DFT results

| Compound | Symmetry | Method | Cell volume (hexagonal axes, 30 atoms) [Å³] |
|---|---|---|---|
| Cu1 Nb1 O3 | R-3c | DFT (PBE) | 338.5 |